First-principles data

Compound, Symmetry, Method, Calculated difference between the minimum direct gap and the fundamental gap with the TASK functional [eV]
MgCdZn2S4, "I-42m, no. 121", TASK, 0.00